Pa₃U [I4/mmm, No. 139]
functional: DFT (PBE)
D_calc: 16.32 g cm⁻³
formation energy with respect to competing phases: 89 meV atom⁻¹
E_coh per atom: 6.69 eV per atom
DOS(EF): 3.09 per eV per atom

CaNiAsH₂ [P6₃/mmc, No. 194]
functional: DFT (r2SCAN)
D_calc: 4.89 g cm⁻³
formation energy with respect to competing phases: -28 meV atom⁻¹
E_coh per atom: 3.47 eV per atom
DOS(EF): 0.20 per eV per atom

TaNb2InC2 [R3m]
functional: DFT (r2SCAN)
D_calc: 9.91 g cm⁻³
formation energy with respect to competing phases: -20 meV atom⁻¹
E_coh per atom: 7.02 eV per atom
DOS(EF): 0.20 per eV per atom

Sc₂Tl₂C [P-3m1, No. 164]
functional: DFT (PBEsol)
D_calc: 8.71 g cm⁻³
DOS(EF): 0.52 per eV per atom

Sr₂ZrNbO₆ [P2₁/c, No. 14]
functional: DFT (PBEsol)
D_calc: 5.69 g cm⁻³
DOS(EF): 0.24 per eV per atom

zirconium phosphite (Zr(HPO₃)₂) [P-3m1, No. 164]
functional: vdW-DF3-opt2
D_calc: 3.00 g cm⁻³
formation energy with respect to competing phases: -18 meV atom⁻¹

cobalt metavanadate (CoV₂O₆) [P4₂/mnm, No. 136]
functional: DFT (r2SCAN)
D_calc: 5.11 g cm⁻³
formation energy with respect to competing phases: 62 meV atom⁻¹
E_coh per atom: 5.64 eV per atom
DOS(EF): 0.25 per eV per atom

Cs₂CoVO₅ [P2₁, No. 4]
functional: DFT (r2SCAN)
D_calc: 4.08 g cm⁻³
formation energy with respect to competing phases: 71 meV atom⁻¹
E_coh per atom: 4.86 eV per atom

C15 ZrV₂
functional: DFT (PBEsol)
D_calc: 6.72 g cm⁻³
DOS(EF): 1.74 per eV per atom
measured: density 6.4 g/cm³

Ta₃WMoC₄ [R3m, No. 160], no spin
functional: DFT (r2SCAN)
D_calc: 13.91 g cm⁻³
E_coh per atom: 8.01 eV per atom
DOS(EF): 0.224 per eV per atom

NP-LaPtSn
functional: DFT (r2SCAN)
D_calc: 10.37 g cm⁻³
formation energy with respect to competing phases: 14 meV atom⁻¹
E_coh per atom: 5.44 eV per atom
DOS(EF): 0.67 per eV per atom

Rb₂PtSe₂ [Immm, No. 71]
functional: r²SCAN+rVV10
D_calc: 6.06 g cm⁻³
formation energy with respect to competing phases: -93 meV atom⁻¹
E_coh per atom: 3.69 eV per atom

CaNi2Ga [P63/mmc]
functional: r²SCAN+rVV10
D_calc: 5.38 g cm⁻³
formation energy with respect to competing phases: 18 meV atom⁻¹
E_coh per atom: 4.13 eV per atom
DOS(EF): 0.58 per eV per atom

germanium antimonide (GeSb) [Fm-3m, No. 225]
functional: DFT (r2SCAN)
D_calc: 6.72 g cm⁻³
formation energy with respect to competing phases: 204 meV atom⁻¹
E_coh per atom: 3.01 eV per atom
DOS(EF): 0.44 per eV per atom

Ta₂Ni₉Be [P-3m1, No. 164]
functional: DFT (PBEsol)
D_calc: 11.08 g cm⁻³
DOS(EF): 0.12 per eV per atom

NaOH [Fddd]
functional: DFT (PBE)
D_calc: 1.81 g cm⁻³
formation energy with respect to competing phases: 33 meV atom⁻¹
E_coh per atom: 3.45 eV per atom
measured: NaOH (Cmcm): density 2.03 g/cm³, cohesive energy 999.75 kJ/mol (298 K)

In₇IrSiO₈ [F-43m, No. 216]
functional: DFT (PBE)
D_calc: 7.14 g cm⁻³
formation energy with respect to competing phases: -37 meV atom⁻¹
E_coh per atom: 4.60 eV per atom

K₂CuNbSe₄ [Fddd, No. 70]
functional: DFT (PBE)
D_calc: 3.76 g cm⁻³
formation energy with respect to competing phases: -5 meV atom⁻¹
E_coh per atom: 3.80 eV per atom

RbMn₂AlO₆ [R-3, No. 148]
functional: r²SCAN+rVV10
D_calc: 3.79 g cm⁻³
formation energy with respect to competing phases: 9 meV atom⁻¹
E_coh per atom: 5.29 eV per atom

Ni₂Ir₃Cu₅ [P-4, No. 81]
functional: DFT (PBE)
D_calc: 13.30 g cm⁻³
formation energy with respect to competing phases: 52 meV atom⁻¹
E_coh per atom: 4.86 eV per atom
DOS(EF): 0.97 per eV per atom

KSnGeH [R3m, No. 160]
functional: DFT (r2SCAN)
D_calc: 3.70 g cm⁻³
formation energy with respect to competing phases: 16 meV atom⁻¹
E_coh per atom: 2.77 eV per atom

VW₈AlSi₂ [P4₂/mmc, No. 131]
functional: DFT (r2SCAN)
D_calc: 15.04 g cm⁻³
E_coh per atom: 6.93 eV per atom
DOS(EF): 0.446 per eV per atom

Ni3Be2Zn [Cmmm]
functional: DFT (r2SCAN)
D_calc: 7.36 g cm⁻³
formation energy with respect to competing phases: 76 meV atom⁻¹
E_coh per atom: 4.16 eV per atom
DOS(EF): 0.48 per eV per atom

PtO(SO4) [P-1]
functional: r²SCAN+D4
D_calc: 5.99 g cm⁻³

ScZr₃In₂N₂ [P3m1, No. 156]
functional: DFT (r2SCAN)
D_calc: 6.88 g cm⁻³
formation energy with respect to competing phases: 7 meV atom⁻¹
E_coh per atom: 5.70 eV per atom
DOS(EF): 0.40 per eV per atom

CeCo₅P₃ [P4/mmm, No. 123]
functional: DFT (r2SCAN)
D_calc: 7.50 g cm⁻³
E_coh per atom: 4.80 eV per atom
DOS(EF): 0.43 per eV per atom

Y2ZrGe2 [P4/mbm]
functional: DFT (r2SCAN)
D_calc: 6.00 g cm⁻³
E_coh per atom: 5.19 eV per atom
DOS(EF): 0.777 per eV per atom

KOsWO₆ [Imma, No. 74]
functional: r²SCAN+rVV10
D_calc: 6.40 g cm⁻³
formation energy with respect to competing phases: 45 meV atom⁻¹
E_coh per atom: 5.76 eV per atom

YAcSeS₂ [Cmc2₁, No. 36]
functional: r²SCAN+rVV10
D_calc: 5.76 g cm⁻³
formation energy with respect to competing phases: -10 meV atom⁻¹
E_coh per atom: 5.87 eV per atom

RbScBr3 [P63/mmc]
functional: r²SCAN+rVV10
D_calc: 3.99 g cm⁻³
formation energy with respect to competing phases: 3 meV atom⁻¹
E_coh per atom: 3.76 eV per atom
DOS(EF): 0.39 per eV per atom

germanium dioxide (GeO₂) [P-31m, No. 162]
functional: rev-vdW-DF2
D_calc: 3.48 g cm⁻³
formation energy with respect to competing phases: 152 meV atom⁻¹
measured: GeO2 (amorphous, glass): density 3.65 g/cm³

PdPb₅Bi₂ [I4/m, No. 87]
functional: DFT (r2SCAN)
D_calc: 10.85 g cm⁻³
formation energy with respect to competing phases: 44 meV atom⁻¹
E_coh per atom: 2.89 eV per atom
DOS(EF): 0.45 per eV per atom